With HSE, we obtain for tetragonal ordered Ba0.5Ca1.5Zn in P4mm, No. 99 a unit-cell volume of 204.8 Å³ and a number of atoms in the cell of 6.
With PET-MAD-S 1.6 (machine-learned potential), we obtain for cubic ordered Cs0.25Rb0.75Au in Im-3m, No. 229 a unit-cell volume (16 atoms) of 560.7 Å³.
Calculations on monoclinic sodium trititanate in P21/m, No. 11 with PBE+D3 yield a unit-cell volume (Z = 2) of 289.4 Å³.
Calculations on NaAg3ZrSe2S2 in Cmm2 with Hartree-Fock yield a unit-cell volume of 612.6 Å³ and a number of formula units Z of 2.